With r2SCAN, we obtain for NaLa2IrO6 (space group P21/c) a Na-site Vzz of 0.92 ×10²¹ V/m², an asymmetry parameter η of the Na EFG tensor of 0.48, an abs(CQ) for Na of 2.32 MHz, a highest-frequency Na NQR line of 1.20 MHz, a La-site Vzz of -11.4 ×10²¹ V/m² and an asymmetry parameter η of the La EFG tensor of 0.25.

Calculations on Zr5Ga2Sb2 (space group Cmce) with r2SCAN yield a free-carrier plasma frequency of 2.24 eV, a √⟨v_F²⟩ of 2.44 ×10⁵ m/s, a product of electrical resistivity ρ and carrier mean free path λ of 25.4 ×10⁻¹⁶ Ω m², a lowest free-carrier plasma energy of 2.13 eV, a maximum plasma frequency of 2.42 eV and a ρλ product along the best axis of 22.1 ×10⁻¹⁶ Ω m².

Calculations on YAuSn (space group P63mc) with r2SCAN yield an Y-site Vzz of 0.30 ×10²¹ V/m², an asymmetry parameter η of the Y EFG tensor of 0.00, a Sn-site Vzz of 9.51 ×10²¹ V/m² and an asymmetry parameter η of the Sn EFG tensor of 0.00.

With r2SCAN, we obtain for Co4IrPd4 (space group P63/mmc) a shear modulus of 88 GPa and an E-modulus of 232 GPa.

With r2SCAN, we obtain for Al3RhS6 (space group R-3) a C15 of 12.1 GPa.

Calculations on HgCd2S3 (space group Cc) with r2SCAN with spin–orbit coupling yield a SOC-induced valence-band spin splitting of 0.00 meV, a linear spin-splitting coefficient for holes of 0.09 eV Å and a conduction-band spin splitting Δc of 0.00 meV.

Calculations on Nb4RhPt3 (space group P4/mmm) with r2SCAN yield a C11 of 445 GPa, a C12 of 111 GPa, a C13 of 166 GPa, a C33 of 435 GPa, a C44 of 142 GPa and a C66 of 43.1 GPa.

With r2SCAN+rVV10 shifted to the HSE06 gap, we obtain for Ca5Sn2As6 (space group Pbam) a n(0) of 3.33, an ion-clamped dielectric constant of 11.1, a 589 nm refractive index of 3.91, a birefringence Δn at long wavelengths of 0.266, a 589 nm birefringence of 0.080 and a photon energy hν at the 1 per micron onset of direct absorption of 1.01 eV.

Calculations on C7H12ClNO3S (space group P-1) with r2SCAN+rVV10 yield a mean Bader atomic volume of carbon of 9.2 Å^3, a mean Bader atomic volume of hydrogen of 4.6 Å^3, a mean Bader atomic volume of oxygen of 17.3 Å^3, a mean Bader atomic volume of nitrogen of 13.3 Å^3, a mean Bader atomic volume of sulfur of 24.9 Å^3 and a mean Bader atomic volume of chlorine of 33.3 Å^3.

Calculations on Pb2GeSiP4 (space group I-4) (lattice parameters set to Hg2GeSiP4 values) with r2SCAN yield a DOS within ~0.2 eV of EF of 0.252 states/eV per atom.

With r2SCAN, we obtain for amorphous Cu-Hf (50 at.% Hf, balance Cu) (remark: a learned potential made the glass; this method failed its lab check) a total thermal conductivity at 100 K of 1.71 W/mK, a total thermal conductivity at 150 K of 2.41 W/mK, a total thermal conductivity at 200 K of 3.10 W/mK, a total thermal conductivity at 250 K of 3.78 W/mK, a total thermal conductivity at 400 K of 5.83 W/mK and a total thermal conductivity at 500 K of 7.21 W/mK.

Calculations on ScZrPd6 (space group P4/mmm) with r2SCAN yield a ρλ product along the least favorable axis of 26.7 ×10⁻¹⁶ Ω m².

Calculations on CaGa2S4 (space group P21/c) with r2SCAN yield a distance to the convex hull of 0.0 meV/atom, a crystal binding energy relative to isolated atoms of 4.11 eV/atom and a density ρ of 3.21 g/cm³.

With r2SCAN with spin–orbit coupling, we obtain for holes in SrLa2Se4 (space group I-42d) a peak thermoelectric power factor per relaxation time at 300 K for a thermopower magnitude of 100 μV/K or more of 9.8 ×10¹⁰ W/(m K² s).

With r2SCAN+rVV10, we obtain for ordered NbTe0.5Se1.5 (space group P3m1) a logarithmic derivative of the magnetic moment with respect to volume of 0.89 and a bulk modulus of elasticity of 32.8 GPa.

Calculations on La2Rh3Cu7 (space group P2/m) with r2SCAN yield an unscreened Drude plasma frequency ħω_p of 3.60 eV, a lowest of the three principal unscreened plasma energies of 2.65 eV, a first (lowest) plasmon energy of 9.32 eV, a quasi-static Q_LSPR (−ε1/ε2) at 633 nm of 0.26, a total solar absorptance of an opaque surface of 39 % and a daylight transmittance of a 10 nm film of 22 %.

With r2SCAN, we obtain for Ag2Te2Se (space group C2/m) a minimum optical phonon frequency ω_min at the Γ point (imaginary modes negative) of 42.58 cm⁻¹.

Calculations on holes in ZnZrNb2O8 (space group P2) with r2SCAN with spin–orbit coupling yield a peak relaxation-time-normalized power factor at 300 K of 15 ×10¹⁰ W/(m K² s), a peak relaxation-time-normalized power factor at 600 K of 23 ×10¹⁰ W/(m K² s) and a peak relaxation-time-normalized power factor at 900 K of 25 ×10¹⁰ W/(m K² s).

With r2SCAN+rVV10, we obtain for C13H18O2 (space group P-1) an electron m* at 2° relative to the a axis of 1.6 m_0, an effective mass of electrons at an angle of 3° to the crystallographic c axis of 4.2 m_0 and an electron effective mass m* along a direction tilted 3° from the reciprocal axis b* of 26 m_0.

With r2SCAN, we obtain for TiCo2Ni (space group P4/mmm) a V/N of 11.6 Å³ per atom.

Calculations on Ba2SrTeO6 (space group C2/m) with r2SCAN yield an average self-force constant of Ba of 84 N/m, an average self-force constant of Sr of 174 N/m, an average self-force constant of Te of 737 N/m and an average self-force constant of O of 184 N/m.

With HSE06+BSE, we obtain for CsY2TlSe4 (space group P-6m2) a real part of the complex refractive index at 589 nm with excitonic effects of 2.842.

With r2SCAN+DMFT at 600 K with a fixed double counting, we obtain for La4NiTi2N7 (space group Immm) a percentage of magnetic-ion-derived states at the poorer edge of the DMFT gap Eg, reported as 0 if Eg is zero or set by a wide band of 0.00 %.

Calculations on Na2Al2Se3 (space group C2/m) with r2SCAN shifted to the HSE06 gap yield a refractive index along c* at a wavelength of 589 nm of 2.39, a refractive index along the a axis at 589 nm of 2.45 and a refractive index at 589 nm for light polarized along b of 2.45.